Calculated properties

r2SCAN gives Y5Pd2Pt [I4/mcm] an Y 4d PDOS at E_F (states/eV/Y atom) of 1.22, a Pd 4d PDOS at E_F (states/eV/Pd atom) of 0.15 and a Pt 5d PDOS at E_F (states/eV/Pt atom) of 0.20.
HSE06 predicts that Ni on Mg's site in Bi2MgO4 [C2/m] has a (1+/2+) charge transition level above the VBM of 0.38 eV, a (1+/2+) charge transition level below the CBM of 2.84 eV, a (0/1+) charge transition level above the VBM of 0.73 eV and a (0/1+) charge transition level below the CBM of 2.50 eV.
PBEsol predicts that a neutral vacancy on the Co sublattice in Mo2Ru3Co3 [P-6m2] (24-atom host supercell, chemical potentials taken from the elemental phases) (remark: doubtful: the cells may be in different spin or electronic states, so their differences needn't come from the stated change) has a formation energy of 2.52 eV.
r²SCAN+rVV10 predicts that Na4OBr2 [I4/mmm] has a magnetic moment of 0.00 μ_B/atom.
r²SCAN+rVV10 gives C17H18N4S [P-1] a V_zz at the S nucleus of 20.8 ×10²¹ V/m², a S quadrupolar asymmetry parameter η_Q of 0.71, a S quadrupolar coupling constant C_Q (absolute value) of 34.9 MHz and a highest zero-field quadrupole resonance frequency of the S nuclei of 18.8 MHz.
r²SCAN+rVV10 predicts that Tl3La2CeTe6 [C2/m] has an electron DOS effective mass of 12 m0, a CB effective density of states at 300 K of 1e+21 cm^-3, an energy of the next same-spin conduction band above the lowest conduction band of 0.00 eV, an energy separation to the opposite-spin conduction band minimum of 0.23 eV, a valence band DOS mass of 13 m0 and a valence-band effective DOS at 300 K of 1.1e+21 cm^-3.
r²SCAN+rVV10 gives C7H14AgF3O3S4Si [P21] a bulk elastic modulus of 11 GPa.
r2SCAN predicts that Fe2Al2Si3 [P42/n] has a V/N of 14.2 Å³ per atom.
r2SCAN gives Mg4In [I4/m] a worst-axis resistivity scaling figure of merit ρ_0 × λ of 11.0 ×10⁻¹⁶ Ω m².
r²SCAN+D3(BJ) gives a free-standing 2D crystal of Bi2Sb2STe5 [Cm] (1-layer slab) a cleaving energy of 0.31 J/m².
HSE06 predicts that Mg6SiO8 [Fm-3m] has a calculated minimum direct energy gap of 6.87 eV, a mass per unit volume of 3.50 g/cm^3 and a signed distance to the hull of all other phases (positive above) of 39 meV atom⁻¹.
r2SCAN gives BaZn2 [C2/m] a worst-axis resistivity scaling figure of merit ρ_0 × λ of 48.1 ×10⁻¹⁶ Ω m².
r2SCAN predicts that Sc3RuGa3 [C2/m] has a volume-normalized absorption cross section of a small nanosphere in water (400–700 nm) of 18 μm²/μm³ and a volume-normalized absorption cross section of a small nanosphere in water (700–1350 nm) of 5.3 μm²/μm³.
r2SCAN predicts that VCoAl5 [P4/mmm] has a minimum Co–Al interatomic distance of 2.41 Å, a NN Al–Al separation of 2.62 Å and a minimum V–Al interatomic distance of 2.75 Å.
r²SCAN + spin-orbit coupling gives p-type carriers in NaSr3Be3(BO3)3F4 [R3m] a thermoelectric power (TEP) at 600 K with doping of 1e+18 per cubic centimetre of 695 μV K⁻¹, a thermoelectric power (TEP) at 600 K with doping of 1e+19 per cubic centimetre of 497 μV K⁻¹, a thermoelectric power (TEP) at 600 K with doping of 1e+20 per cubic centimetre of 302 μV K⁻¹ and a thermoelectric power (TEP) at 600 K with doping of 1e+21 per cubic centimetre of 119 μV K⁻¹.
rVV10 gives C3H20Cl2N2O5Pt [P-1] (at 1 GPa) (remark: without LO-TO splitting) a highest phonon wavenumber at q = 0 (without LO–TO splitting) of 3605 cm^-1.